Compound, Space group, Theory, Result
Pt3ZnB, C2/m, r²SCAN, interband ε2 (0.5 eV) 70; interband ε2 (0.75 eV) 30; interband ε2 (1 eV) 22; interband ε2 (1.25 eV) 18; interband ε2 (1.5 eV) 19; interband ε2 (2 eV) 19
GaRh₂Y₄, "R3̄m, No. 166", r²SCAN, interband ε2 (0.5 eV) 57; interband ε2 (0.75 eV) 41; interband ε2 (1 eV) 35; interband ε2 (1.25 eV) 25; interband ε2 (1.5 eV) 19; interband ε2 (2 eV) 11
NbTiGe₂Sb₂, "P4mm, No. 99", r²SCAN, interband ε2 (0.5 eV) 20; interband ε2 (0.75 eV) 20; interband ε2 (1 eV) 18; interband ε2 (1.25 eV) 12; interband ε2 (1.5 eV) 14; interband ε2 (2 eV) 21
Ir₂Y₃Si₄, "C2/m, No. 12", r²SCAN, interband ε2 (0.5 eV) 62; interband ε2 (0.75 eV) 30; interband ε2 (1 eV) 26; interband ε2 (1.25 eV) 25; interband ε2 (1.5 eV) 20; interband ε2 (2 eV) 16
Ta6Rh5Pd, Immm, r²SCAN, interband ε2 (3 eV) 17; interband ε2 (5 eV) 13
Ir₅W₄Nb, "P4/mmm, No. 123", r²SCAN, interband ε2 (3 eV) 24; interband ε2 (5 eV) 15
BiPd₄As, "P2₁/m, No. 11", r²SCAN, interband ε2 (0.5 eV) 91; interband ε2 (0.75 eV) 56; interband ε2 (1 eV) 39; interband ε2 (1.25 eV) 28; interband ε2 (1.5 eV) 23; interband ε2 (2 eV) 19
PdSc₆Sb₂, "P6̄2m, No. 189", r²SCAN, interband ε2 (3 eV) 11; interband ε2 (5 eV) 7.6
CrTi₂Ge₂, "P4/mbm, No. 127", r²SCAN, interband ε2 (3 eV) 14; interband ε2 (5 eV) 10
Al₄Ga₃AuBa₂, "P4̄m2, No. 115", r²SCAN, interband ε2 (0.5 eV) 62; interband ε2 (0.75 eV) 34; interband ε2 (1 eV) 21; interband ε2 (1.25 eV) 19; interband ε2 (1.5 eV) 21; interband ε2 (2 eV) 26
Ga₅Cu₆Hf₃, "Immm, No. 71", r²SCAN, interband ε2 (0.5 eV) 68; interband ε2 (0.75 eV) 48; interband ε2 (1 eV) 35; interband ε2 (1.25 eV) 29; interband ε2 (1.5 eV) 25; interband ε2 (2 eV) 17
Pd₇As₂Se₂, "C2/m, No. 12", r²SCAN, interband ε2 (0.5 eV) 61; interband ε2 (0.75 eV) 50; interband ε2 (1 eV) 37; interband ε2 (1.25 eV) 28; interband ε2 (1.5 eV) 24; interband ε2 (2 eV) 16